Within r2SCAN shifted to the HSE06 gap, HgRb$_2$CsF$_6$ (P2$_1$/c) is found to have a calculated absorption onset relative to the band gap of 0.01 eV, a lowest photon energy with direct absorption coefficient α$_{dir}$ ≥ 10 μm⁻¹ of 2.22 eV, a direct absorption coefficient at 589 nm of 0.00 per μm and a theoretical maximum power conversion efficiency of a 0.5 μm thick solar cell from direct absorption of 13.6 %.